| formula | symmetry | system | functional | remark | result | measured |
|---|---|---|---|---|---|---|
| PtTeSe₄ | No. 12 | As_Se center, site 4i at 0.38 0 0.09 | r2SCAN+rVV10 with HSE06 band edges | - | (-/0) CTL above the VBM 0.01 eV; (-/0) CTL below the CBM 0.42 eV | - |
| SrCa₂SnSe₄ | No. 10 | - | r2SCAN+rVV10 | - | average on-site IFC (Sr) 86 N/m; average on-site IFC (Ca) 73 N/m; average on-site IFC (Sn) 47 N/m; average on-site IFC (Se) 73 N/m | - |
| RhBr₃ | No. 12 | p-type transport | r2SCAN+SOC | The undoped crystal's own electrons and holes change the coefficient by 10 μV/K or more up to 10¹⁸ per cm³ at 900 K, and the second set's often at heavier doping and lower temperature too. Those values hang on the gap, and on giving electrons and holes the same relaxation time. r2SCAN usually makes a gap too narrow. HSE06 gives these bands a gap of 2.49 eV | 900 K Seebeck coefficient when doped to 1e+18 carriers per cubic centimeter 730 uV/K; 900 K Seebeck coefficient when doped to 1e+19 carriers per cubic centimeter 600 uV/K; 900 K Seebeck coefficient when doped to 1e+20 carriers per cubic centimeter 403 uV/K; 900 K Seebeck coefficient when doped to 1e+21 carriers per cubic centimeter 205 uV/K | - |
| I41md NbP(001) on Fm-3m PbTe(100) | - | - | r2SCAN+rVV10 | - | minimum interfacial distance 2.87 Å | - |
| Bi(NO3)(SeO3) | C2/c | - | r2SCAN+rVV10 | - | bulk elastic modulus 37 GPa | - |
| C11H15Cl2NO6 | P-1 | - | r2SCAN+rVV10 shifted to the HSE06 gap | - | RI at 589 nm (38° from the c axis) 1.67; refractive index at 589 nm for light polarized at 34° to a 1.85; index of refraction at 589 nm along a principal axis tilted 22° from b 2.17 | - |
| BaLa₂GeN₄ | No. 63 | - | r²SCAN | - | electric field gradient V_zz at Ba 10.2 ×10²¹ V/m²; EFG asymmetry parameter η at the Ba site 0.51; abs(C_Q) for Ba 58.4 MHz; highest nuclear quadrupole resonance frequency of barium 30.5 MHz; electric field gradient V_zz at La -2.88 ×10²¹ V/m²; EFG asymmetry parameter η at the La site 0.34 | - |
| BaMg₃Ga₂ | No. 12 | (100) facet, 7.7 Å film | HSE | - | theoretical bandgap energy 0.0 eV | - |
| ScP₂O₇ | No. 4 | - | r²SCAN | - | single-crystal elastic constant C11 112 GPa; single-crystal elastic constant C12 55.0 GPa; single-crystal elastic constant C13 43.4 GPa; single-crystal elastic constant C22 87.8 GPa; single-crystal elastic constant C23 52.0 GPa; single-crystal elastic constant C33 64.8 GPa | - |
| B₇N₅As₂ | No. 119 | - | MACE-MPA-0 (machine-learned potential) | doubtful: it relaxed to a cell whose proportions differ from the given one's by over 8% | volume per atom 8 Å3/atom | - |
| Pnma Ni2Si(001) on I41md NbAs(001) | - | - | r2SCAN+rVV10 | - | minimum interfacial distance 2.26 Å | - |
| Ga₄P₂AsSb | No. 156 | - | GGA-PBEsol | - | formation energy per atom -0.2 eV atom⁻¹ | - |
| Sc₄Co₃ | No. 166 | - | r²SCAN | - | maximum local spin magnetic moment μ_spin within a sphere 1.05 μB | - |
| W8Hg | I4/mmm | on the lattice of Ta8Hg | PET-MAD-S 1.6 (machine-learned potential) | - | lowest optical-branch frequency at the BZ center (negative for an imaginary mode) 63.61 cm-1 | - |
| Ag3AsS3 | R3c | - | r²SCAN | - | dominant Raman mode frequency 356 cm-1; integrated intensity of the strongest Raman line as a percentage of the total 50; absolute Raman efficiency of the dominant peak 4500 ×10⁻⁹ per cm per sr; summed Raman efficiency ΣS_i (all peaks) 8900 ×10⁻⁹ per cm per sr; mean optical dielectric constant 7.50 | electronic permittivity 7.45 (proustite, in the basal plane, 295 K) |
| V3NiAl | P21/m | - | r²SCAN | - | worst-axis resistivity scaling figure of merit ρ_0 × λ 70.0 ×10⁻¹⁶ Ω m² | - |